Compound, Space group, Theory, Result
HfSiC2, "P6_3mc, no. 186", PET-OMAD-S (machine-learned potential), unit cell volume (Z = 2) 104.4 Å³
IrRh3In4, "Im-3m, no. 229", r2SCAN meta-GGA, unit cell volume 264.4 Å³; number of formula units Z 2
W2GeSi3, "Aem2, no. 39", DFT (PBEsol), unit cell volume 330.0 Å³; number of formula units Z 4
Pb2Cd2S3Te, "Pm, no. 6", HSE06 hybrid DFT, unit cell volume 244.6 Å³; number of atoms in the cell 8
MnFeF4, Cmmm, MACE-MPA-0 (machine-learned potential), unit cell volume 162.4 Å³; number of atoms in the cell 12; volume per atom 13.53 Å³
Bi3InTe4, "Pm, no. 6", r2SCAN+rVV10, unit cell volume (24 atoms) 812.9 Å³
LuMgPO, R-3m, r2SCAN meta-GGA, "unit cell volume (hexagonal axes, 24 atoms) 406.7 Å³"
SrLa2TiO6, "R32, no. 155", DFT (PBEsol), unit cell volume (hexagonal axes) 506.6 Å³; number of formula units Z 3; volume per atom 16.89 Å³
YAl2Si2, P-3m1, r2SCAN meta-GGA, unit cell volume 100.1 Å³; number of atoms in the cell 5
Sc2Hf3Ir3Cu2Sn2Sb3, "Imm2, no. 44", r2SCAN meta-GGA, unit cell volume (Z = 2) 614.4 Å³
FePdPt, Imm2, r2SCAN meta-GGA, unit cell volume (Z = 2) 85.92 Å³
hexagonal trisodium bismuthide, "P6_3/mmc, no. 194", r2SCAN meta-GGA, unit cell volume (Z = 2) 235.7 Å³